Simulation summary

HfN6Nb5 [C2/m] by PBE => unit cell volume (24 atoms) 264.1 Å³, volume per atom 11.01 Å³